DFT results

[DFT (r2SCAN)] orthorhombic Nb₂CoIr₂ (Cmmm, no. 65): cell volume per atom = 14.8 Å³/atom
[CHGNet 0.3.0 (machine-learned potential)] trigonal V₂MoO₆ (P3̄1m, no. 162), +1.2% (0001) biaxial strain: cell volume per atom = 10.8 Å³/atom
[DFT (r2SCAN)] orthorhombic MgCd₂Te₃ (Imm2, no. 44): cell volume per atom = 34.7 Å³/atom
[DFT (r2SCAN)] NiPt6Zn (P4/mmm): cell volume per atom = 14.5 Å³/atom